tetragonal Cs2NaMnF6 in I4/mmm, #139 by r2SCAN+U => isochoric specific heat at 298 K 0.490 J/(g K)
monoclinic CoSi3P3 in P2_1, #4 by DFT-r2SCAN => isochoric specific heat at 298 K 0.595 J/(g K)
Co2FeGeO6 in R3 by r2SCAN+U => isochoric specific heat at 298 K 0.528 J/(g K)
monoclinic K2AuPO4 in P2_1/m, #11 by DFT-r2SCAN => isochoric specific heat at 298 K 0.407 J/(g K)
Zr2ON2 in I4/mmm by DFT-r2SCAN => isochoric specific heat at 298 K 0.411 J/(g K)
tetragonal Cs2UO4 in I4/mmm, #139 by DFT-r2SCAN => isochoric specific heat at 298 K 0.267 J/(g K)
orthorhombic Sr2CaS3 in Immm, #71 by r2SCAN+rVV10 => isochoric specific heat at 298 K 0.450 J/(g K)